| formula | symmetry | method | result |
|---|---|---|---|
| Mo₃Eu₂O₁₂ | No. 15 | DFT-r2SCAN | cell volume V (Z = 4) 946.6 Å³ |
| Hf3NiAl2C | Fd-3m | DFT-r2SCAN | cell volume V 1714 Å³; number of atoms in the cell 112 |
| Ga₃AlTe₃Se | No. 8 | MACE-MPA-0+D3(BJ) (machine-learned potential) | cell volume V 447.0 Å³; number of formula units Z 2; volume per atom 27.94 Å³ |
| Zr₃As₂Se₄ | No. 71 | r²SCAN+D4 | cell volume V 751.3 Å³; number of atoms in the cell 36; volume per atom 20.87 Å³ |
| CuCoY₄S₂ | No. 6 | DFT-PBEsol | cell volume V (Z = 1) 162.4 Å³; volume per atom 20.30 Å³ |
| ThSb₂ | No. 129 | r²SCAN+rVV10 | cell volume V 177.2 Å³; number of atoms in the cell 6 |
| Al₅Rh | No. 189 | DFT-HSE06 | cell volume V 89.84 Å³; number of atoms in the cell 6 |
| WBa₆O₆F₆ | No. 148 | r²SCAN+rVV10 | cell volume V (hexagonal axes, 57 atoms) 1065 Å³ |
| RhNb | No. 51 | DFT-r2SCAN | cell volume V (Z = 2) 62.88 Å³ |
| MgSiSb₂ | No. 156 | DFT-PBEsol | cell volume V 121.5 Å³; number of formula units Z 1 |
| SiO₂ | No. 164 | r²SCAN+D3(BJ) | cell volume V (Z = 1) 28.03 Å³ |
| Mo₅Sc | No. 123 | TPSS | cell volume V 98.28 Å³; number of formula units Z 1 |